Simulation summary

Crystal; Space group; Theory; Valence-band separation Ev1 − Ev2 [eV]
C11H17NO6; P21; r²SCAN+rVV10; 0.00
Li2ThSnS4; P2/m; r2SCAN meta-GGA; 1.44
C7H12ClNO6; P-1; r²SCAN+rVV10; 0.07
Zn8TeSe7; F-43m; r2SCAN meta-GGA; 0.00